First-principles data

compound; symmetry; method; result
EuAg3Au2; Cmmm, orthorhombic; SevenNet-0 (machine-learned potential); "cell volume V 261.1 Å³; number of atoms in the cell 12"
Au2Ni3Sn2; R-3m, rhombohedral; HISS+SOC; "cell volume V (hexagonal axes) 321.7 Å³; number of atoms in the cell 21"
RbNiCrF6; F-43m, cubic; r2SCAN+U; cell volume V (Z = 4) 496.4 Å³
Rb2TeI2Cl4; P-1, triclinic; r2SCAN+rVV10; cell volume V (Z = 1) 309.7 Å³